First-principles data

Within HSE, the (001) surface of ZrO2 [C2/m] (13.0 Å film) is found to have a calculated energy gap of 5.73 eV. Experiment gives bulk ZrO2 (phase not stated) a band gap of 5.7 eV (approximate). Within HSE, K3UI2Br6 [C2/m] is found to have a calculated energy gap of 1.53 eV.